Computed values

At the r2SCAN+U level, DyCoO3 [Pnma] (at 300 K) shows a cubic-to-harmonic force ratio in percent at classical thermal displacements of 14, a four-phonon percentage of the total scattering rate of heat-carrying phonons of 5 and a percentage contribution of tunneling to thermal conductivity of 4.
According to HSE06 with spin–orbit coupling, electron carriers in RbNaS [P4/nmm] has a S (600 K, doping 1e+18 cm⁻³) of -427 uV/K, a S (600 K, doping 1e+19 cm⁻³) of -235 uV/K and a S (600 K, doping 1e+20 cm⁻³) of -82 uV/K.
At the PET-OMat-S (machine-learned potential) level, Ag2HgSnS2Te2 [Aem2] shows an atomic volume of 29.9 Å³ per atom.
According to DFT-HSE06, the (010) Cd2HgSeTe2 surface [Cm] (6.8 Å thick) has an E_vac − E_VBM of 5.71 eV.